First-principles data

When Ba₂AuIn₃Al₄ (#115) is calculated with r2SCAN, the hyperbolic bandwidth is 0.00 eV and the average imaginary part of the interband relative permittivity (800–2500 nm) is 26.